Formula	Symmetry	Theory	Result
Nb3Au	#223	DFT (PBEsol)	magnetic moment 0.00 μB per formula unit
Sn4SbTe2	#160	r2SCAN meta-GGA	magnetic moment per formula unit 0.00 μB
BaFe2HfO6	#146	LDA (VWN)+U	total magnetic moment 0.00 μB per formula unit
TiCo2Ni	#123	r2SCAN meta-GGA	magnetic moment per formula unit 1.81 μB
VCo2Pt6	#12	r2SCAN meta-GGA	total magnetic moment 3.40 μB/formula unit
Lu6Ni2Sn	#71	DFT (PBEsol)	net magnetic moment 0.00 μB/formula unit
MoReRh2	#123	r2SCAN meta-GGA	magnetic moment per formula unit 0.00 μB
AlV3O9	C2/c	HSE06 hybrid DFT	total magnetic moment per formula unit 0.00 μB
BaY2Hf4Se12	#12	r2SCAN meta-GGA	net moment m per formula unit 0.00 Bohr magnetons
chalcopyrite zinc silicon nitride	-	HSE06 hybrid DFT	magnetic moment per formula unit 0.00 μB
K2Sr2Pt	R-3m	r2SCAN+rVV10	net moment 0.00 μB/formula unit
CuHgInI6	#9	r2SCAN+rVV10	magnetic moment 0.00 μB/formula unit